{"compound": "Mo2WRu3Ni6", "space_group": "C2/m", "method": "DFT-r2SCAN", "lowest q = 0 optical phonon frequency ν_opt (minus sign if imaginary) [1/cm]": 85.96}
{"compound": "ZrPd5", "space_group": "Cmmm", "method": "DFT-r2SCAN", "lowest q = 0 optical phonon frequency ν_opt (minus sign if imaginary) [1/cm]": 117.2}
{"compound": "Rh2Ni3", "space_group": "R-3m", "method": "DFT-PBEsol", "lowest q = 0 optical phonon frequency ν_opt (minus sign if imaginary) [1/cm]": 77.31}
{"compound": "Zr3GeO8", "space_group": "I-42m", "system": "+1% equibiaxial strain in (110)", "method": "DFT-r2SCAN", "lowest q = 0 optical phonon frequency ν_opt (minus sign if imaginary) [1/cm]": 123.0, "direction-averaged optical dielectric constant": 4.784, "zero-frequency electronic refractive index (directional average)": 2.187}
{"compound": "KAsS2", "space_group": "P-3m1", "method": "PET-OMat-S+D3(BJ) (machine-learned potential)", "lowest q = 0 optical phonon frequency ν_opt (minus sign if imaginary) [1/cm]": 21.18}
{"compound": "Sr2SnPbSi", "space_group": "Pm", "system": "-2.4% equibiaxial strain in (010)", "method": "DFT-HSE06", "lowest q = 0 optical phonon frequency ν_opt (minus sign if imaginary) [1/cm]": 49.53}
{"compound": "LaTlSeTe", "space_group": "P-6m2", "method": "DFT-PBEsol", "lowest q = 0 optical phonon frequency ν_opt (minus sign if imaginary) [1/cm]": 31.65}
{"compound": "K2RuO2Cl4", "space_group": "I4/mmm", "method": "DFT-PBEsol", "remark": "doubtful: two programs disagree under PBEsol", "lowest q = 0 optical phonon frequency ν_opt (minus sign if imaginary) [1/cm]": -117.6}
{"compound": "CaMgLaWO6", "space_group": "Cm", "method": "DFT-r2SCAN", "lowest q = 0 optical phonon frequency ν_opt (minus sign if imaginary) [1/cm]": 71.66}
{"compound": "NaGaIn2Cl6", "space_group": "R-3", "method": "PET-MAD-S 1.6 (machine-learned potential)", "lowest q = 0 optical phonon frequency ν_opt (minus sign if imaginary) [1/cm]": 32.93}
{"compound": "YInO3", "space_group": "Pnma", "method": "DFT-r2SCAN", "lowest q = 0 optical phonon frequency ν_opt (minus sign if imaginary) [1/cm]": 46.12, "direction-averaged optical dielectric constant": 4.222, "zero-frequency electronic refractive index (directional average)": 2.055}
{"compound": "Cs2HgI", "space_group": "Cmcm", "system": "on the lattice of Cs2HgBr", "method": "DFT-PBEsol", "lowest q = 0 optical phonon frequency ν_opt (minus sign if imaginary) [1/cm]": 11.75}
{"compound": "Ti3Li", "space_group": "P4/mmm", "method": "DFT-PBEsol", "lowest q = 0 optical phonon frequency ν_opt (minus sign if imaginary) [1/cm]": 133.3}
{"compound": "RhIr7", "space_group": "Fm-3m", "method": "DFT-HSE06", "lowest q = 0 optical phonon frequency ν_opt (minus sign if imaginary) [1/cm]": 114.1}
{"compound": "AuSnSb", "space_group": "P2_13", "method": "DFT-PBEsol", "lowest q = 0 optical phonon frequency ν_opt (minus sign if imaginary) [1/cm]": 45.27}
{"compound": "ordered Sc0.5In0.5ZrN2", "space_group": "Cmmm", "method": "DFT-PBEsol", "lowest q = 0 optical phonon frequency ν_opt (minus sign if imaginary) [1/cm]": 130.3, "electron-phonon coupling constant λ": 0.514, "electron MFP at 300 K [nm]": 6.414}
{"compound": "PtIn4", "space_group": "Im-3m", "method": "HSEsol", "lowest q = 0 optical phonon frequency ν_opt (minus sign if imaginary) [1/cm]": -35.22}
{"compound": "CaMg6Lu", "space_group": "P-6m2", "method": "MACE-MPA-0 (machine-learned potential)", "lowest q = 0 optical phonon frequency ν_opt (minus sign if imaginary) [1/cm]": 50.12}
{"compound": "ordered RbCl0.25Br0.75", "space_group": "Pm-3m", "method": "optB88-vdW", "lowest q = 0 optical phonon frequency ν_opt (minus sign if imaginary) [1/cm]": 28.74}
{"compound": "NaBeSb", "space_group": "P-6m2", "method": "DFT-PBEsol", "lowest q = 0 optical phonon frequency ν_opt (minus sign if imaginary) [1/cm]": 103.5}
{"compound": "ScSbS2", "space_group": "P1", "system": "on the lattice of ScBiS2", "method": "DFT-PBEsol", "lowest q = 0 optical phonon frequency ν_opt (minus sign if imaginary) [1/cm]": 48.67}
{"compound": "hexagonal InGaO3", "space_group": "P63/mmc", "system": "+1.5% shear strain between [0001] and [11-20]", "method": "DFT-r2SCAN", "lowest q = 0 optical phonon frequency ν_opt (minus sign if imaginary) [1/cm]": 86.65, "direction-averaged optical dielectric constant": 4.094, "zero-frequency electronic refractive index (directional average)": 2.023}
{"compound": "ordered Mg0.5Hg0.5SnP2", "space_group": "I-4", "system": "+1.6% [001] uniaxial strain", "method": "DFT-HSE06", "lowest q = 0 optical phonon frequency ν_opt (minus sign if imaginary) [1/cm]": 55.79}
{"compound": "AgCuGa2Te3S", "space_group": "Cm", "system": "+3% equibiaxial strain in (001)", "method": "DFT-PBEsol", "lowest q = 0 optical phonon frequency ν_opt (minus sign if imaginary) [1/cm]": 43.81}
{"compound": "Ge3P4", "space_group": "P-43m", "method": "DFT-r2SCAN", "lowest q = 0 optical phonon frequency ν_opt (minus sign if imaginary) [1/cm]": 106.8, "lattice thermal conductivity at 300 K, averaged over x, y and z [W/m·K]": 24.19, "average lattice thermal conductivity of the isotopically pure crystal at 300 K [W/m·K]": 29.57}
{"compound": "Au2Ag8InSb", "space_group": "C2/m", "method": "DFT-PBEsol", "lowest q = 0 optical phonon frequency ν_opt (minus sign if imaginary) [1/cm]": 51.44}
{"compound": "HfPtSn2S8", "space_group": "C2/m", "method": "MACE-MPA-0 (machine-learned potential)", "lowest q = 0 optical phonon frequency ν_opt (minus sign if imaginary) [1/cm]": 27.09}
{"compound": "CsLiZnTe2", "space_group": "I-4m2", "method": "DFT-PBEsol", "lowest q = 0 optical phonon frequency ν_opt (minus sign if imaginary) [1/cm]": 54.52, "direction-averaged optical dielectric constant": 6.302, "zero-frequency electronic refractive index (directional average)": 2.510, "extraordinary minus ordinary refractive index": -0.197}
{"compound": "Y2MnFe3Al4C2", "space_group": "Fmmm", "method": "DFT-HSE06", "lowest q = 0 optical phonon frequency ν_opt (minus sign if imaginary) [1/cm]": 95.35}
{"compound": "K2PbGeBr6", "space_group": "R3", "system": "pressure: 3 GPa", "method": "DFT-PBEsol", "lowest q = 0 optical phonon frequency ν_opt (minus sign if imaginary) [1/cm]": 26.76}
{"compound": "Ta5Mo", "space_group": "C2/m", "method": "DFT-r2SCAN", "lowest q = 0 optical phonon frequency ν_opt (minus sign if imaginary) [1/cm]": 106.6}
{"compound": "MoCrW", "space_group": "P-4m2", "method": "PET-OMat-S (machine-learned potential)", "lowest q = 0 optical phonon frequency ν_opt (minus sign if imaginary) [1/cm]": 65.68}